First-principles data

DFT-r2SCAN run on SrCd4O5 [I4/m] finished: shear modulus = 55 GPa, elastic modulus = 145 GPa
DFT-r2SCAN run on tetragonal DyRu2Si2 [I4/mmm] finished: shear modulus = 87.3 GPa, elastic modulus = 222 GPa, Poisson ratio = 0.27, crystallographic density D_x = 8.49 g/cm^3, incompressibility K = 162 GPa, universal elastic anisotropy (A_U) = 0.22
DFT-r2SCAN run on hexagonal As7Ca2Ni12 [P-6] finished: shear modulus = 45.0 GPa, elastic modulus = 122 GPa, Poisson ratio = 0.36, crystallographic density D_x = 7.59 g/cm^3, incompressibility K = 143 GPa, universal elastic anisotropy (A_U) = 0.26
DFT-r2SCAN run on monoclinic Ag3In2Sn2 [C2/m] finished: shear modulus = 10.0 GPa, elastic modulus = 28.5 GPa, Poisson ratio = 0.42, crystallographic density D_x = 8.08 g/cm^3, incompressibility K = 53.9 GPa, universal elastic anisotropy (A_U) = 3.0
r2SCAN+rVV10 run on orthorhombic BaEr2Se4 [Pnma] finished: shear modulus = 32 GPa, elastic modulus = 82 GPa
DFT-r2SCAN run on monoclinic Ba5Ge4 [C2/m] finished: shear modulus = 17.3 GPa, elastic modulus = 43.1 GPa, Poisson ratio = 0.24, crystallographic density D_x = 5.17 g/cm^3, incompressibility K = 25.4 GPa, universal elastic anisotropy (A_U) = 1.6
DFT-r2SCAN run on cubic ordered Ta0.125Nb0.875Mn2Sn [F-43m] finished: shear modulus = 50 GPa, elastic modulus = 128 GPa
DFT-r2SCAN run on tetragonal Ba2BiGe3Zn4 [P-4m2] finished: shear modulus = 29.9 GPa, elastic modulus = 76.1 GPa, Poisson ratio = 0.27, crystallographic density D_x = 6.87 g/cm^3, incompressibility K = 56.2 GPa, universal elastic anisotropy (A_U) = 0.30
DFT-r2SCAN run on cubic CoRhV6 [Pm-3] finished: shear modulus = 115 GPa, elastic modulus = 294 GPa, Poisson ratio = 0.28, crystallographic density D_x = 7.55 g/cm^3, incompressibility K = 222 GPa, universal elastic anisotropy (A_U) = 0.30
DFT-r2SCAN run on monoclinic Al3Sc2Si2 [C2/m] finished: shear modulus = 78.0 GPa, elastic modulus = 187 GPa, Poisson ratio = 0.20, crystallographic density D_x = 3.18 g/cm^3, incompressibility K = 102 GPa, universal elastic anisotropy (A_U) = 0.14
DFT-r2SCAN run on orthorhombic IrNb5 [Cmmm] finished: shear modulus = 83.8 GPa, elastic modulus = 222 GPa, Poisson ratio = 0.33, crystallographic density D_x = 10.6 g/cm^3, incompressibility K = 212 GPa, universal elastic anisotropy (A_U) = 0.21
DFT-r2SCAN run on tetragonal AgAu2BaSi [P4/mmm] finished: shear modulus = 11.7 GPa, elastic modulus = 33.2 GPa, Poisson ratio = 0.42, crystallographic density D_x = 9.09 g/cm^3, incompressibility K = 65.8 GPa, universal elastic anisotropy (A_U) = 13